DFT results

## triclinic Zn2Tl3KB4O10 (P1)
r²SCAN results
bulk modulus K: 31 GPa